Calculated properties

Experimentally, unstrained NpMo6Se8 (rhombohedral, R-3) has a = 9.45, c = 11.91 Å (hexagonal axes). DFT-PBEsol predicts that Chevrel-phase NpMo6Se8 (+1% biaxial strain in the (0001) plane) has a unit cell dimension a of 9.342 Å, a c-axis length of 11.78 Å, a ρ_calc of 8.080 g/cm³, a ⟨d_NN⟩ of 2.543 Å, a shortest Se nearest-neighbour distance of 2.503 Å and a distance from selenium to the furthest atom in its first coordination sphere of 3.027 Å.

DFT-r2SCAN predicts that A15 Mo3Ga (Pm-3n) has a shear modulus of 127 GPa and a modulus of elasticity in tension of 325 GPa.

r2SCAN+rVV10 gives a (010)-oriented Y6IrI10 surface (P-1) (outermost layer I, subsurface I and Y) an out-of-plane displacement of outer iodine atoms (positive away from the slab centre) of 0.04 Å.

DFT-r2SCAN gives MgTi2Co3 (P4/mmm) a stiffness coefficient c11 of 240 GPa, a stiffness coefficient c12 of 76.1 GPa, a stiffness coefficient c13 of 53.7 GPa, a stiffness coefficient c33 of 176 GPa, a stiffness coefficient c44 of 83.7 GPa and a stiffness coefficient c66 of 88.5 GPa.